DFT results

At the DFT-LDA level, ZrMnCo3Cu [R3m] shows a magnetic moment of 0.65 μ_B/atom.